Simulation summary

DFT-r2SCAN run on Cr3CP [Cmcm] finished: states at the Fermi level per eV per atom of its element (Cr 3d) = 0.33, states at the Fermi level per eV per atom of its element (C 2p) = 0.053, states at the Fermi level per eV per atom of its element (P 3p) = 0.054
DFT-r2SCAN run on Hf2RuPdSb2 [I-42d], at 300 K finished: median free path (heat carriers) = 70 nm, median speed (heat carriers) = 2.4 km/s, median lifetime (heat carriers) = 23 ps
r2SCAN with HSE06 band edges run on NASICON-type RbSn2P3O12, substitutional nitrogen impurity at the oxygen site, 18f site at (0.09, 0.86, 0.7) finished: zero phonon line (hole capture at charge -1) = 3.16 eV, relaxation energy (hole capture at charge -1) = 1.30 eV, mean phonon energy (hole capture at charge -1) = 81 meV, lower bound on the Huang Rhys factor (hole capture at charge -1) = 16.0, classical barrier to nonradiative capture (hole capture at charge -1) = 0.67 eV, emission peak if radiative (hole capture at charge -1) = 1.86 eV
r2SCAN+rVV10 run on HoTl(100) (Pm-3m) on a SrCuAs(10-10) (P6_3/mmc) substrate (remark: this method failed a lab check: work of separation) finished: work of separation = 1.83 J/m²
DFT-r2SCAN run on ZnSn0.875Si0.125P2 [I-42d], random alloy finished: volume = 22.1 Å³/atom
DFT-r2SCAN run on VSrOF5 [Pbcm] finished: energy above hull = 0.0 meV/atom, cohesive energy = 5.15 eV/atom, density = 3.85 g/cm³
r2SCAN shifted to the HSE06 gap run on BaTeO3 (barium tellurite) [Pnma] finished: refractive index at long wavelengths = 1.91, electronic permittivity = 3.64, refractive index at 589 nm = 1.95, birefringence at long wavelengths = 0.083, birefringence at 589 nm = 0.093, Abbe number = 29
DFT-r2SCAN run on Ca4PtZn [C2/c] finished: interband ε2 (0.5 eV) = 84, interband ε2 (0.75 eV) = 58, interband ε2 (1 eV) = 32, interband ε2 (1.25 eV) = 21, interband ε2 (1.5 eV) = 14, interband ε2 (2 eV) = 7.6
HSE06+D3 run on SnTiHfSe5S [Cm] finished: volume = 24.7 Å³/atom
DFT-r2SCAN run on Nb2ZrAs [Cmcm] finished: elastic constant (C11) = 251 GPa, elastic constant (C12) = 107 GPa, elastic constant (C13) = 118 GPa, elastic constant (C22) = 267 GPa, elastic constant (C23) = 105 GPa, elastic constant (C33) = 285 GPa
r2SCAN shifted to the HSE06 gap run on NpLuO4 [R-3m] finished: refractive index at 589 nm (across c) = 2.35, refractive index at 589 nm (along c) = 2.40
DFT-r2SCAN run on SnAu4Co4Mn5 [Cmmm] finished: density = 11.66 g/cm³, cohesive energy = 3.90 eV/atom, states at Fermi level = 0.31 per eV per atom
DFT-r2SCAN run on BaPd4In6 [P-6m2] finished: volume = 21.6 Å³/atom
r2SCAN+U run on low-temperature clinopyroxene CrLiSi2O6(010) slab, terminated by a half layer of Li2O4 over CrSi2O2, O, O, O, O, CrSi2O2 and Li2O4 finished: filled surface states above valence top = 0.68 eV, empty surface states below conduction bottom = 1.67 eV, tensile surface stress averaged over directions = 1.3 N/m
DFT-r2SCAN run on Al3YO6 [C2/c] finished: elastic constant (C44) = 113 GPa, elastic constant (C55) = 72.4 GPa, elastic constant (C66) = 88.0 GPa, elastic constant (C15) = 23.2 GPa, elastic constant (C25) = 14.0 GPa, elastic constant (C35) = -9.1 GPa
DFT-r2SCAN run on Zr4Hf4Sc [I4/mmm] finished: states at Fermi level with spin-orbit coupling = 1.36 per eV per atom, cohesive energy with spin-orbit coupling = 5.54 eV/atom